Computed values

Cr2O8PbRb2 (space group R-3m, rhombohedral) by r2SCAN meta-GGA → shear elastic modulus 17.9 GPa, Young's modulus 47.3 GPa, transverse contraction ratio 0.32, crystallographic density Dx 4.85 g/cm3, incompressibility K 43.1 GPa, universal anisotropy index A^U 0.16